At the Meep, on r2SCAN with the gap of HSE06 level, NaLi11Ag6BiSb5 (space group P-4m2) shows a wire-grid PER at 365 nm of 59.2 dB and a transmittance of the wire-grid polariser at a wavelength of 365 nm of 57 %.

At the r²SCAN level, Sc8ZnC4 (space group C2/m, #12) shows a plasma frequency ωp of 1.82 eV, a Fermi velocity vF (rms) of 2.10 ×10⁵ m/s, a product of electrical resistivity ρ and carrier mean free path λ of 35.4 ×10⁻¹⁶ Ω m², a minimum plasma frequency of 1.03 eV, a maximum Drude plasma frequency of 2.71 eV and an electrical resistivity times electron mean free path (ρ·λ) for transport along the best axis of 18.1 ×10⁻¹⁶ Ω m².

At the r2SCAN with HSE06 band edges level, a C_P center in manganese tetraphosphide (MnP4) (space group Cc, #9) (Wyckoff position 4a (0.29, 0.06, 0.52)) shows a number of singly occupied orbitals in the 0 charge state of 1 and a number of singly occupied orbitals in the -1 charge state of 0.00.

According to r²SCAN, Hf7ZrO16 (1-31) (space group P-1, #2) has a surface energy per unit area of 1.4 J/m2.

At the mBEEF level, RuCoCu2Al6 (space group P3m1) shows a calculated band gap of 0.0 eV.

According to r2SCAN + spin-orbit coupling, half-Heusler HoPdBi (remark: The undoped crystal's own electrons and holes change the coefficient by 10 μV/K or more up to 10¹⁹ per cm³ at 300 K, up to 10²⁰ at 600 K and up to 10²⁰ at 900 K, and the second set's often at heavier doping and lower temperature too. Those values, of which some even have their sign reversed, hang on the gap, and on giving electrons and holes the same relaxation time. In the DFT code and without spin-orbit coupling, HSE06 gives these bands a gap of 0.15 eV) has a S_undoped(600 K) with DOS scattering of 37 uV/K and a S_undoped(900 K) with DOS scattering of 53 uV/K.

According to PBEsol, NiGe (space group P213) has a formation enthalpy of -0.2 eV per atom.

At the r2SCAN+D3 level, spinel zinc chromite shows an elastic constant C33 of 282 GPa, an elastic constant C44 of 89.5 GPa and an elastic constant C66 of 89.5 GPa.

At the r²SCAN level, zinc-blende beryllium sulphide (space group F-43m, #216) shows a temperature coefficient of the band gap at 300 K of -0.28 meV/K, a band gap ZPR of -185 meV, a vibrational correction to the energy gap at 300 K including zero-point motion of -228 meV, an Eg(300 K) − Eg(0 K) of -43 meV and an average high-frequency dielectric constant ε∞ of 4.90.

At the r²SCAN level, Ta2NbMo (space group Fm-3m, #225) shows a N(EF) of 1.06 per eV per atom.

At the r²SCAN level, La2CuZn4Al3 (space group P-4m2) shows a formation enthalpy of -0.4 eV per atom.

At the r²SCAN level, AgAu5Zn6 (space group Cmmm, #65) shows a spectral width of the indefinite-permittivity range of 0.00 eV and an avg. Im ε_inter for λ from 800 to 2500 nm of 15.

At the HSE06 level, Sr4MnRuO8 (space group Cmmm, #65) shows a calculated direct gap Eg^dir of 1.38 eV.

According to r2SCAN + spin-orbit coupling, ScSe2 (space group C2/m, #12) (remark: The undoped crystal's own electrons and holes change the coefficient by 10 μV/K or more up to 10¹⁹ per cm³ at 600 K and up to 10¹⁹ at 900 K, and the second set's often at heavier doping and lower temperature too. Those values hang on the gap, and on giving electrons and holes the same relaxation time. r2SCAN usually makes a gap too narrow. HSE06 gives these bands a gap of 0.87 eV) has an undoped electrical conductivity over relaxation time along the best-conducting direction at 300 K of 0.0017 ×10¹⁸ per Ω m s, an undoped electrical conductivity over relaxation time along the best-conducting direction at 600 K of 0.19 ×10¹⁸ per Ω m s, an undoped electrical conductivity over relaxation time along the best-conducting direction at 900 K of 1.1 ×10¹⁸ per Ω m s, a σ2/τ (undoped, 300 K) of 0.0015 ×10¹⁸ per Ω m s, a σ2/τ (undoped, 600 K) of 0.18 ×10¹⁸ per Ω m s and a σ2/τ (undoped, 900 K) of 1.1 ×10¹⁸ per Ω m s.

According to r2SCAN+rVV10, Ca3MoO6 (space group R-3) has a modulus of rigidity (G) of 51 GPa and a Young's modulus of 134 GPa.

At the HSE06 level, gamma-barium metaphosphate (10-1) (2 O termination above O, from the bulk band edges) shows a surface EA of 1.0 eV.

At the r2SCAN + spin-orbit coupling level, ScMnGa2 (space group Cmcm, #63) shows a magnetocrystalline anisotropy constant of 0.18 MJ/m³, an anisotropy energy E_ani of 0.075 meV per magnetic atom, an anisotropy field Ba of 0.81 T, a dimensionless magnetic hardness (κ) of 0.86, an upper limit of the energy product of 61 kJ/m³ and a spin magnetization of 0.55 T.

According to r²SCAN, Ta2Ru3Pt3 (space group Pmmm, #47) has a density of states at the Fermi level with spin-orbit coupling of 0.40 per eV per atom and an E_coh (SOC) of 6.69 eV per atom.

According to r2SCAN+rVV10 with HSE06 band edges, Fm-3m ScN(100) on P63mc CdSe(10-10) has a valence band step from CdSe to ScN of 0.379 eV and a conduction band step from CdSe to ScN of -0.155 eV.

According to r²SCAN, Ce4Ge5Si2 (space group P2/m, #10) has a calculated band gap of 0.0 eV.

According to r²SCAN, SrCu2TiS4 (space group I222) has a formation enthalpy of -1.2 eV per atom.

At the r²SCAN level, NaLiHfF6 (space group P312, #149) shows a density of 4.942 g/cm3, a mean nearest-neighbor separation of 2.029 Å, a unit cell dimension a of 5.155 Å, a lattice parameter c of 4.707 Å and a ⟨dNN⟩ (Hf site, 6-fold coordination) of 2.000 Å.

According to HSE06, an O_i center in samarium(III) iodate (Sm(IO3)3) (space group P21/c, #14) (remark: further charges may be stable; 4f levels left out) has a (+2/0) defect level above the top of the valence band of 1.63 eV, a (+2/0) defect level below the bottom of the conduction band of 3.36 eV, a (0/-2) defect level above the top of the valence band of 2.78 eV and a (0/-2) defect level below the bottom of the conduction band of 2.21 eV.

According to r²SCAN, Ba3LaRhO6 (space group R-3c) (at 300 K) has a single-grain lattice thermal conductivity κl (a axis, 100 nm grain) of 2.7 W m⁻¹ K⁻¹, a κL along b in a single 100 nm grain of 2.7 W m⁻¹ K⁻¹ and a κL along c in a single 100 nm grain of 4.3 W m⁻¹ K⁻¹.